First-principles data

Calculations on the (101) surface of Ni₂WTi₃ (P4/mmm) (11.7 Å slab) with r2SCAN+rVV10 yield a density of states within about 0.2 eV of the Fermi level of 1.123 states/eV per atom.